Simulation summary

- SrPbScOsO$_{6}$ (space group Cm): DFT (r2SCAN) magnetic moment per atom 0.00 μB per atom